First-principles data

NbCoBa$_2$O$_6$ (No. 139) by r²SCAN+U -> 2p-projected electron count per O site in the occupied bands 5.1, centre of gravity of the occupied O 2p states with respect to the top of the valence band -1.95 eV
Co2FeGa (Fm-3m) by r²SCAN -> 4p-projected electron count per Ga site in the occupied bands 2.8, DOS-weighted average of E − E$_F$ over occupied Ga 4p states -3.99 eV
ZrPu$_2$K$_3$S$_6$ (No. 12) by r²SCAN+rVV10 -> 3p-projected electron count per K site in the occupied bands 6.0, DOS-weighted average of E − E$_F$ over occupied K 3p states -15.14 eV, 6d-projected electron count per Pu site in the occupied bands 2.0, 5f-projected electron count per Pu site in the occupied bands 5.4, DOS-weighted average of E − E$_F$ over occupied Pu 5f states -0.99 eV, 4d-projected electron count per Zr site in the occupied bands 2.6
LaTl$_2$CsF$_6$ (No. 146) by r²SCAN -> 5d-projected electron count per La site in the occupied bands 1.0, centre of gravity of the occupied La 5d states with respect to the top of the valence band -2.76 eV, 4f-projected electron count per La site in the occupied bands 0.2, centre of gravity of the occupied La 4f states with respect to the top of the valence band -1.99 eV, 2p-projected electron count per F site in the occupied bands 5.6, centre of gravity of the occupied F 2p states with respect to the top of the valence band -2.10 eV
PuNiBaS$_3$ (No. 63) by r²SCAN -> 5p-projected electron count per Ba site in the occupied bands 6.0, DOS-weighted average of E − E$_F$ over occupied Ba 5p states -13.60 eV, 3d-projected electron count per Ni site in the occupied bands 8.8, DOS-weighted average of E − E$_F$ over occupied Ni 3d states -1.70 eV, 6d-projected electron count per Pu site in the occupied bands 2.5, 5f-projected electron count per Pu site in the occupied bands 5.3
BaGaBi2 (C2/c) by r²SCAN+rVV10 -> 5p-projected electron count per Ba site in the occupied bands 6.0, DOS-weighted average of E − E$_F$ over occupied Ba 5p states -14.27 eV, 4s-projected electron count per Ga site in the occupied bands 1.3, DOS-weighted average of E − E$_F$ over occupied Ga 4s states -6.52 eV, 4p-projected electron count per Ga site in the occupied bands 2.2, 6s-projected electron count per Bi site in the occupied bands 1.8
Ta$_4$SiC$_2$ (No. 63) by r²SCAN -> 5d-projected electron count per Ta site in the occupied bands 4.0, DOS-weighted average of E − E$_F$ over occupied Ta 5d states -3.76 eV, 3p-projected electron count per Si site in the occupied bands 2.9, DOS-weighted average of E − E$_F$ over occupied Si 3p states -4.37 eV, 2p-projected electron count per C site in the occupied bands 3.3, DOS-weighted average of E − E$_F$ over occupied C 2p states -5.05 eV
Lu2CoGe2 (C2/m) by r²SCAN -> 4s-projected electron count per Ge site in the occupied bands 1.3, DOS-weighted average of E − E$_F$ over occupied Ge 4s states -9.12 eV, 4p-projected electron count per Ge site in the occupied bands 3.0, DOS-weighted average of E − E$_F$ over occupied Ge 4p states -3.14 eV
Mg14ZnSb (Amm2) by r²SCAN -> 3d-projected electron count per Zn site in the occupied bands 10, DOS-weighted average of E − E$_F$ over occupied Zn 3d states -7.41 eV, 5s-projected electron count per Sb site in the occupied bands 1.9, DOS-weighted average of E − E$_F$ over occupied Sb 5s states -9.77 eV, 5p-projected electron count per Sb site in the occupied bands 4.7, DOS-weighted average of E − E$_F$ over occupied Sb 5p states -3.44 eV
C15H19NO3 (P21) by r²SCAN+rVV10 -> 2p-projected electron count per N site in the occupied bands 3.6, centre of gravity of the occupied N 2p states with respect to the top of the valence band -3.75 eV
BaPdZnSn2 (I-4m2) by r²SCAN -> 5s-projected electron count per Sn site in the occupied bands 1.6, DOS-weighted average of E − E$_F$ over occupied Sn 5s states -7.41 eV, 5p-projected electron count per Sn site in the occupied bands 3.4, DOS-weighted average of E − E$_F$ over occupied Sn 5p states -2.46 eV
C$_8$H$_6$N$_4$OS (No. 2) by r²SCAN+rVV10 -> 2p-projected electron count per N site in the occupied bands 3.5, centre of gravity of the occupied N 2p states with respect to the top of the valence band -4.05 eV, 3p-projected electron count per S site in the occupied bands 2.7, centre of gravity of the occupied S 3p states with respect to the top of the valence band -4.99 eV
BiPtGaO6 (P-31c) by r²SCAN -> 6s-projected electron count per Bi site in the occupied bands 1.2, DOS-weighted average of E − E$_F$ over occupied Bi 6s states -9.72 eV, 6p-projected electron count per Bi site in the occupied bands 1.1, DOS-weighted average of E − E$_F$ over occupied Bi 6p states -5.13 eV, 5d-projected electron count per Pt site in the occupied bands 7.5, DOS-weighted average of E − E$_F$ over occupied Pt 5d states -4.10 eV
Co$_2$FeMn (No. 44) by r²SCAN -> 3d-projected electron count per Mn site in the occupied bands 5.8, DOS-weighted average of E − E$_F$ over occupied Mn 3d states -2.18 eV, 3d-projected electron count per Fe site in the occupied bands 6.7, DOS-weighted average of E − E$_F$ over occupied Fe 3d states -2.98 eV, 3d-projected electron count per Co site in the occupied bands 7.8, DOS-weighted average of E − E$_F$ over occupied Co 3d states -2.61 eV
AgAsSe2 (R-3m) by r²SCAN -> 4d-projected electron count per Ag site in the occupied bands 9.8, centre of gravity of the occupied Ag 4d states with respect to the top of the valence band -4.07 eV, 4s-projected electron count per As site in the occupied bands 1.9, centre of gravity of the occupied As 4s states with respect to the top of the valence band -10.62 eV, 4p-projected electron count per As site in the occupied bands 2.7, 4p-projected electron count per Se site in the occupied bands 4.5
PaAlBaO$_5$ (No. 15) by r²SCAN -> 5f-projected electron count per Pa site in the occupied bands 1.5, centre of gravity of the occupied Pa 5f states with respect to the top of the valence band -1.55 eV, 2p-projected electron count per O site in the occupied bands 4.9, centre of gravity of the occupied O 2p states with respect to the top of the valence band -1.68 eV
Sc5Rh6Ga (Immm) by r²SCAN -> 3d-projected electron count per Sc site in the occupied bands 1.8, DOS-weighted average of E − E$_F$ over occupied Sc 3d states -2.84 eV, 4d-projected electron count per Rh site in the occupied bands 8.4, DOS-weighted average of E − E$_F$ over occupied Rh 4d states -2.97 eV, 4s-projected electron count per Ga site in the occupied bands 1.2, DOS-weighted average of E − E$_F$ over occupied Ga 4s states -7.35 eV
GaPbTeO$_6$ (No. 163) by r²SCAN -> 4p-projected electron count per Ga site in the occupied bands 0.7, DOS-weighted average of E − E$_F$ over occupied Ga 4p states -4.80 eV, 5s-projected electron count per Te site in the occupied bands 0.7, DOS-weighted average of E − E$_F$ over occupied Te 5s states -10.46 eV, 5p-projected electron count per Te site in the occupied bands 1.3, DOS-weighted average of E − E$_F$ over occupied Te 5p states -6.18 eV
Np$_2$BaRb$_2$O$_7$ (No. 139) by r²SCAN+U -> 5f-projected electron count per Np site in the occupied bands 3.6, centre of gravity of the occupied Np 5f states with respect to the top of the valence band -2.02 eV, 2p-projected electron count per O site in the occupied bands 4.8, centre of gravity of the occupied O 2p states with respect to the top of the valence band -3.21 eV
C$_{14}$H$_8$Cl$_2$CuO$_4$ (No. 14) by r²SCAN+rVV10 -> 3d-projected electron count per Cu site in the occupied bands 9.2, centre of gravity of the occupied Cu 3d states with respect to the top of the valence band -2.43 eV, 1s-projected electron count per H site in the occupied bands 0.7, centre of gravity of the occupied H 1s states with respect to the top of the valence band -6.30 eV, 2p-projected electron count per C site in the occupied bands 2.5, centre of gravity of the occupied C 2p states with respect to the top of the valence band -5.41 eV
ordered Sr$_{0.5}$Ca$_{0.5}$Pd$_2$Ge (No. 187) by r²SCAN -> 4d-projected electron count per Pd site in the occupied bands 9.4, DOS-weighted average of E − E$_F$ over occupied Pd 4d states -3.26 eV, 4s-projected electron count per Ge site in the occupied bands 1.5, DOS-weighted average of E − E$_F$ over occupied Ge 4s states -8.97 eV, 4p-projected electron count per Ge site in the occupied bands 3.2, DOS-weighted average of E − E$_F$ over occupied Ge 4p states -3.16 eV
Ti$_2$NpTl$_3$Te$_6$ (No. 12) by r²SCAN+rVV10 -> 6s-projected electron count per Tl site in the occupied bands 1.9, DOS-weighted average of E − E$_F$ over occupied Tl 6s states -5.71 eV, 6p-projected electron count per Tl site in the occupied bands 1.1, 6d-projected electron count per Np site in the occupied bands 2.1, 5f-projected electron count per Np site in the occupied bands 4.2, DOS-weighted average of E − E$_F$ over occupied Np 5f states -1.00 eV
Bi$_4$SnBa$_4$ (No. 137) by r²SCAN+rVV10 -> 5p-projected electron count per Ba site in the occupied bands 6.0, DOS-weighted average of E − E$_F$ over occupied Ba 5p states -13.82 eV, 5s-projected electron count per Sn site in the occupied bands 1.4, DOS-weighted average of E − E$_F$ over occupied Sn 5s states -7.81 eV, 5p-projected electron count per Sn site in the occupied bands 2.6, 6s-projected electron count per Bi site in the occupied bands 1.8
K2Fe(SO4)F3 (Pbcn) by r²SCAN+U -> 2p-projected electron count per O site in the occupied bands 4.9, centre of gravity of the occupied O 2p states with respect to the top of the valence band -2.64 eV, 2p-projected electron count per F site in the occupied bands 5.7, centre of gravity of the occupied F 2p states with respect to the top of the valence band -2.73 eV
ordered Zr$_{0.5}$Ti$_{0.5}$Al (No. 123) by r²SCAN -> 4d-projected electron count per Zr site in the occupied bands 3.2, DOS-weighted average of E − E$_F$ over occupied Zr 4d states -1.82 eV, 3d-projected electron count per Ti site in the occupied bands 3.0, DOS-weighted average of E − E$_F$ over occupied Ti 3d states -1.36 eV, 3p-projected electron count per Al site in the occupied bands 2.3, DOS-weighted average of E − E$_F$ over occupied Al 3p states -2.81 eV
RhPd2PtSn2 (Pmc21) by r²SCAN -> 5s-projected electron count per Sn site in the occupied bands 1.3, DOS-weighted average of E − E$_F$ over occupied Sn 5s states -8.45 eV, 5p-projected electron count per Sn site in the occupied bands 2.6, DOS-weighted average of E − E$_F$ over occupied Sn 5p states -4.30 eV
Sn$_5$Ir$_6$B$_2$ (No. 189) by r²SCAN -> 5d-projected electron count per Ir site in the occupied bands 8.0, DOS-weighted average of E − E$_F$ over occupied Ir 5d states -3.54 eV, 5s-projected electron count per Sn site in the occupied bands 1.4, DOS-weighted average of E − E$_F$ over occupied Sn 5s states -8.24 eV, 5p-projected electron count per Sn site in the occupied bands 2.5, DOS-weighted average of E − E$_F$ over occupied Sn 5p states -4.46 eV
RuWNbTa (No. 216) by r²SCAN -> 5d-projected electron count per Ta site in the occupied bands 3.8, DOS-weighted average of E − E$_F$ over occupied Ta 5d states -3.04 eV, 4d-projected electron count per Nb site in the occupied bands 4.1, DOS-weighted average of E − E$_F$ over occupied Nb 4d states -3.08 eV, 5d-projected electron count per W site in the occupied bands 5.1, DOS-weighted average of E − E$_F$ over occupied W 5d states -2.50 eV
C$_{16}$H$_{15}$BrN$_2$O (No. 2) by r²SCAN+rVV10 -> 2p-projected electron count per N site in the occupied bands 3.6, centre of gravity of the occupied N 2p states with respect to the top of the valence band -5.63 eV, 4p-projected electron count per Br site in the occupied bands 5.0, centre of gravity of the occupied Br 4p states with respect to the top of the valence band -2.97 eV
GaZn$_{12}$Au$_6$ (No. 148) by r²SCAN -> 5d-projected electron count per Au site in the occupied bands 9.7, DOS-weighted average of E − E$_F$ over occupied Au 5d states -5.37 eV, 3d-projected electron count per Zn site in the occupied bands 10, DOS-weighted average of E − E$_F$ over occupied Zn 3d states -7.78 eV, 4s-projected electron count per Ga site in the occupied bands 1.5, DOS-weighted average of E − E$_F$ over occupied Ga 4s states -6.73 eV
Tl2Mn(SO4)2·6H2O (P21/c) by r²SCAN+U+rVV10 -> 1s-projected electron count per H site in the occupied bands 0.4, centre of gravity of the occupied H 1s states with respect to the top of the valence band -8.33 eV, 3p-projected electron count per S site in the occupied bands 1.2, centre of gravity of the occupied S 3p states with respect to the top of the valence band -7.21 eV, 2p-projected electron count per O site in the occupied bands 5.0, centre of gravity of the occupied O 2p states with respect to the top of the valence band -4.54 eV
VSbF$_5$ (No. 15) by r²SCAN+U -> 3d-projected electron count per V site in the occupied bands 3.4, centre of gravity of the occupied V 3d states with respect to the top of the valence band -0.80 eV, 5s-projected electron count per Sb site in the occupied bands 1.7, centre of gravity of the occupied Sb 5s states with respect to the top of the valence band -8.44 eV, 5p-projected electron count per Sb site in the occupied bands 1.1, centre of gravity of the occupied Sb 5p states with respect to the top of the valence band -7.52 eV